Simulation summary

Fe6P17Tm6 (I-43m) by GGA-PBE -> unit cell volume (58 atoms) 973.2 Å³
CoCu2Ni3Pt2Ru8 (I4mm) by r²SCAN (remark: doubtful) -> cell volume (Z = 2) 411.4 Å³, volume per atom 12.86 Å³
RuPtNi2Al8 (C2) by PET-OMAD-S (machine-learned potential) -> volume of the conventional unit cell (Z = 2) 358.8 Å³, volume per atom 14.95 Å³
AgCl6InRb2 double perovskite by GGA-PBEsol -> unit cell volume 1095 Å³, number of atoms in the cell 40, volume per atom 27.38 Å³
GeN4Sc2Zn (Pm) by GGA-PBEsol -> volume of the unit cell 102.5 Å³, number of formula units Z 1
GdInO6Te (P312) by r²SCAN -> volume of the conventional unit cell 121.5 Å³, number of formula units Z 1
B2 LaMg (Pm-3m) by r²SCAN -> volume of the unit cell 63.24 Å³, number of atoms in the cell 2, volume per atom 31.62 Å³
Ag2SrTe2 (C2/c) by SevenNet-0 (machine-learned potential) -> unit-cell volume 636.1 Å³, number of atoms in the cell 20
AuO2Sr (C2/m) by r²SCAN -> volume of the conventional unit cell (16 atoms) 254.2 Å³
β-silicon nitride by GGA-PBE -> conventional cell volume 148.7 Å³, number of formula units Z 2
GeHf2SiTa2 (P4mm) by r²SCAN -> unit cell volume 105.7 Å³, number of formula units Z 1, volume per atom 17.62 Å³
AuCu3-type Sn3Th (Pm-3m) by r2SCAN+SOC -> unit cell volume 106.8 Å³, number of atoms in the cell 4
Ba2In2Sr (P-3m1) by DFT-LDA -> cell volume 193.3 Å³, number of atoms in the cell 5
Au3GeS4 (I-42m) by SOGGA -> volume of the conventional unit cell 335.7 Å³, number of formula units Z 2, volume per atom 20.98 Å³
4H-ZnS (P63mc) by WC -> conventional cell volume (Z = 4) 152.5 Å³, volume per atom 19.07 Å³
CuPt3 (P4/mmm) by HISS -> volume of the unit cell (4 atoms) 57.05 Å³